First-principles data

formula; space group; functional; result
Sr3BiSe4; I4/mmm; r2SCAN+rVV10; "permittivity at 633 nm (ε1) 1.9; permittivity at 633 nm (ε2) 0.25"
AgCuI2; I-42d; r2SCAN+rVV10; net magnetic moment 0.0 μB/atom